Within DFT-r2SCAN, Sc₃Ni₂Zn₄ (space group C2/m, #12) is found to have a real permittivity ε′ at 633 nm of -6.8 and an imaginary part of the dielectric function at 633 nm of 16.
Within DFT-r2SCAN, CuCdNp2O8 (space group Cmmm) is found to have a Np–O nearest-neighbor distance of 1.90 Å, a Cu–O nearest-neighbor distance of 1.97 Å and a Cd–O nearest-neighbor distance of 2.11 Å.
Within HSE12, NbOsSb (space group F-43m) is found to have a calculated band-gap energy of 1.20 eV.
LuPdAl (space group P-62m, #189) was studied in DFT-r2SCAN, where its shear modulus μ equals 28.9 GPa, its elastic modulus (E) equals 79.7 GPa, its Poisson's coefficient ν equals 0.38, its density ρ equals 9.03 g/cm³, its bulk modulus B equals 111 GPa and its universal elastic anisotropy index equals 4.9.
Within DFT-PBEsol, ordered AlP₀.₇₅As₀.₂₅ (space group P-4m2, #115) (+1.6% [100] uniaxial strain, lateral dimensions fixed) is found to have a calculated direct gap Eg,dir of 1.300 eV.
Within HSE06 + spin-orbit coupling, conduction electrons in Ba₃Mg₂Cu₂P₄ (space group P-3m1, #164) is found to have a Seebeck coefficient S at T = 600 K and doping concentration 1e+18 cm⁻³ of -613 uV/K, a Seebeck coefficient S at T = 600 K and doping concentration 1e+19 cm⁻³ of -437 uV/K, a Seebeck coefficient S at T = 600 K and doping concentration 1e+20 cm⁻³ of -242 uV/K and a Seebeck coefficient S at T = 600 K and doping concentration 1e+21 cm⁻³ of -99 uV/K.
Within DFT-HSE06, W on Hf's site in amorphous HfO2 (mean over sites) (remark: this method missed its lab check; a learned potential made the glass) is found to have a vertical charge transition level above the VBM, charge +2 to +1 of 3.93 eV, an E_CBM − ε_vert(+2→+1) of 1.68 eV, a vertical charge transition level above the VBM, charge +1 to +2 of 1.90 eV, an E_CBM − ε_vert(+1→+2) of 3.71 eV, a vertical charge transition level above the VBM, charge +1 to 0 of 4.72 eV and an E_CBM − ε_vert(+1→0) of 0.89 eV.
a ZrAsS(010) slab (space group Immm, #71) was studied in r²SCAN+rVV10, where its workfunction equals 4.90 eV.